Compound	Space group	System	Functional	Remark	Result
spinel CuCr₂S₄	-	-	r²SCAN	-	L* 65; CIELAB b* -1; CIELAB chroma 1
Mg3Sb2	C2/m	-	r2SCAN + SOC	-	valence-band spin splitting Δ_v 0.00 meV; valence-band spin-splitting strength α_v 0.00 eV Å; SOC-induced conduction-band spin splitting 0.00 meV; SOC-induced spin-splitting parameter α (conduction band) 0.00 eV Å
C1 Fe2 Ge2 La2	C2/m, monoclinic	-	r²SCAN	-	T_N 311 K; MFA critical temperature T_c 1010 K; Curie-Weiss temperature θ_CW -1320 K; width of the magnon spectrum 331 meV; maximum magnon velocity 120 km s⁻¹; lowest magnon propagation speed 56 km s⁻¹
Ca1 F5 In1	C2/c, monoclinic	hydrogen interstitial	r2SCAN with HSE06 band edges	-	(0/+) charge transition level above the VBM 5.08 eV; donor ionization energy (0/+) 2.29 eV
Pt6 Rh1 Zn1	P4/mmm, tetragonal	-	r²SCAN	-	intraband plasma frequency 5.75 eV; RMS Fermi velocity 4.11 ×10⁵ m/s; interconnect figure of merit ρλ 7.20 ×10⁻¹⁶ Ω m²; lowest free-carrier plasma energy 5.68 eV; ω_p,max 5.79 eV; figure of merit ρλ along the optimal transport axis 7.14 ×10⁻¹⁶ Ω m²
Be1 S4 Zn3	Amm2, orthorhombic	-	r²SCAN	-	lowest optical-branch frequency at the BZ center (negative for an imaginary mode) 77.32 cm⁻¹; mean clamped-ion dielectric constant 5.305; n_avg (long-wavelength limit, mean over directions) 2.303
Ag1 Ba1 Mg1 Sn2	I-4m2, tetragonal	-	r²SCAN	-	intraband plasma frequency 3.92 eV; RMS Fermi velocity 8.06 ×10⁵ m/s; interconnect figure of merit ρλ 26.2 ×10⁻¹⁶ Ω m²; lowest free-carrier plasma energy 3.29 eV; ω_p,max 4.20 eV; figure of merit ρλ along the optimal transport axis 23.6 ×10⁻¹⁶ Ω m²
B1 Na3 O3	P2₁/c, monoclinic	-	r²SCAN	-	bulk modulus B 57 GPa
Mo4 Si5 Ti2	Ibam, orthorhombic	-	r²SCAN	-	real dielectric function ε_1(633 nm) 4.0; absorptive part ε_2 of the complex permittivity for 633 nm light 23
Mo5 Nb1	C2/m, monoclinic	(010) face, 6.7 Å film	HSE06	doubtful: it includes the strain energy of another functional's geometry	surface energy 3.28 J/m2
C4 F6	R-3m, rhombohedral	-	r2SCANh	-	calculated E_gap 7.43 eV
Al5 Ir1 Ti4	P4/mmm, tetragonal	-	PBEsol+DMFT	-	max. long-lived d moment (PM state) 0.322 Bohr magnetons; maximum equal-time d-shell moment 1.664 Bohr magnetons; quasi-particle mass in units of the bare band mass 1.278